* LaAcI2Br4 [Pm]: r2SCAN meta-GGA electronic contribution to the dielectric constant 4.29